At the r2SCAN+rVV10 level, monoclinic Au3Cs6H2Br [C2/m] shows a 5p orbital population per Cs atom (occupied states) of 6.0, a VBM-referenced center of mass of the occupied Cs 5p partial DOS of -8.12 eV, a 5d orbital population per Au atom (occupied states) of 10, a VBM-referenced center of mass of the occupied Au 5d partial DOS of -1.82 eV, a 1s orbital population per H atom (occupied states) of 1.6 and a VBM-referenced center of mass of the occupied H 1s partial DOS of -0.21 eV.
At the r²SCAN level, Sr2MgGeN [P4/mmm] shows a 4s orbital population per Ge atom (occupied states) of 1.8, a band center ε_4s − EF of occupied Ge states of -7.25 eV, a 4p orbital population per Ge atom (occupied states) of 3.9, a band center ε_4p − EF of occupied Ge states of -0.80 eV, a 2p orbital population per N atom (occupied states) of 4.9 and a band center ε_2p − EF of occupied N states of -1.89 eV.
At the r²SCAN level, triclinic Au5Si2Bi2 [P-1] shows a 6p orbital population per Bi atom (occupied states) of 3.2 and a band center ε_6p − EF of occupied Bi states of -3.33 eV.
At the r²SCAN level, monoclinic RuCd2Na3O6 [C2/m] shows a 4d orbital population per Cd atom (occupied states) of 9.9, a VBM-referenced center of mass of the occupied Cd 4d partial DOS of -6.81 eV, a 4d orbital population per Ru atom (occupied states) of 5.5, a VBM-referenced center of mass of the occupied Ru 4d partial DOS of -3.88 eV, a 2p orbital population per O atom (occupied states) of 5.1 and a VBM-referenced center of mass of the occupied O 2p partial DOS of -2.34 eV.
According to r²SCAN, trigonal Ir2RhSc3 [P-3m1] has a 3d orbital population per Sc atom (occupied states) of 1.8, a band center ε_3d − EF of occupied Sc states of -2.93 eV, a 4d orbital population per Rh atom (occupied states) of 8.4, a band center ε_4d − EF of occupied Rh states of -2.93 eV, a 5d orbital population per Ir atom (occupied states) of 8.1 and a band center ε_5d − EF of occupied Ir states of -3.11 eV.
According to r2SCAN+rVV10, monoclinic SnNiTe4 [P2/m] has a 3d orbital population per Ni atom (occupied states) of 8.9, a band center ε_3d − EF of occupied Ni states of -2.01 eV, a 5s orbital population per Sn atom (occupied states) of 1.5, a band center ε_5s − EF of occupied Sn states of -7.42 eV, a 5p orbital population per Sn atom (occupied states) of 2.3 and a 5s orbital population per Te atom (occupied states) of 1.9.
According to r²SCAN, Ag5Au6Ge [Immm] has a 4p orbital population per Ge atom (occupied states) of 3.0 and a band center ε_4p − EF of occupied Ge states of -3.94 eV.
At the r²SCAN level, orthorhombic ZnTi3O [Cmcm] shows a 3d orbital population per Ti atom (occupied states) of 3.0, a band center ε_3d − EF of occupied Ti states of -1.66 eV, a 3d orbital population per Zn atom (occupied states) of 9.9, a band center ε_3d − EF of occupied Zn states of -7.25 eV, a 2p orbital population per O atom (occupied states) of 4.9 and a band center ε_2p − EF of occupied O states of -7.73 eV.
At the r2SCAN+rVV10 level, KMgInBr6 [P-31c] shows a 3p orbital population per K atom (occupied states) of 6.0, a VBM-referenced center of mass of the occupied K 3p partial DOS of -11.63 eV, a 5s orbital population per In atom (occupied states) of 0.9, a VBM-referenced center of mass of the occupied In 5s partial DOS of -5.37 eV, a 5p orbital population per In atom (occupied states) of 1.5 and a 4p orbital population per Br atom (occupied states) of 5.5.
At the r2SCAN+rVV10 level, triclinic C9H9N3O5 [P-1] shows a 2p orbital population per C atom (occupied states) of 2.7, a VBM-referenced center of mass of the occupied C 2p partial DOS of -4.61 eV, a 1s orbital population per H atom (occupied states) of 0.7, a VBM-referenced center of mass of the occupied H 1s partial DOS of -4.97 eV, a 2p orbital population per O atom (occupied states) of 4.4 and a VBM-referenced center of mass of the occupied O 2p partial DOS of -3.23 eV.
At the r2SCAN+rVV10 level, tetragonal TaCs3Cl7 [P4/mbm] shows a 5p orbital population per Cs atom (occupied states) of 6.0, a VBM-referenced center of mass of the occupied Cs 5p partial DOS of -8.78 eV, a 5d orbital population per Ta atom (occupied states) of 3.4, a 3p orbital population per Cl atom (occupied states) of 5.5 and a VBM-referenced center of mass of the occupied Cl 3p partial DOS of -4.22 eV.
At the r2SCAN+U level, Li2ScPuO6 [R3] shows a 2p orbital population per O atom (occupied states) of 4.7 and a VBM-referenced center of mass of the occupied O 2p partial DOS of -2.01 eV.
At the r²SCAN level, BiTiGeO6 [P-31c] shows a 4s orbital population per Ge atom (occupied states) of 0.5, a band center ε_4s − EF of occupied Ge states of -7.88 eV, a 4p orbital population per Ge atom (occupied states) of 0.9, a band center ε_4p − EF of occupied Ge states of -5.16 eV, a 2p orbital population per O atom (occupied states) of 4.9 and a band center ε_2p − EF of occupied O states of -3.15 eV.
At the r2SCAN+rVV10 level, C14H13NO2 [P-1] shows a 2p orbital population per N atom (occupied states) of 3.6 and a VBM-referenced center of mass of the occupied N 2p partial DOS of -5.90 eV.
At the r²SCAN level, monoclinic GaAu6Zr [C2/m] shows a 4d orbital population per Zr atom (occupied states) of 3.1, a band center ε_4d − EF of occupied Zr states of -3.27 eV, a 5d orbital population per Au atom (occupied states) of 9.6, a band center ε_5d − EF of occupied Au states of -5.01 eV, a 4s orbital population per Ga atom (occupied states) of 1.5 and a band center ε_4s − EF of occupied Ga states of -6.53 eV.
At the r²SCAN level, orthorhombic AuAgCs2 [Amm2] shows a 5p orbital population per Cs atom (occupied states) of 6.0, a band center ε_5p − EF of occupied Cs states of -10.20 eV, a 4d orbital population per Ag atom (occupied states) of 9.9, a band center ε_4d − EF of occupied Ag states of -4.27 eV, a 5d orbital population per Au atom (occupied states) of 9.9 and a band center ε_5d − EF of occupied Au states of -3.66 eV.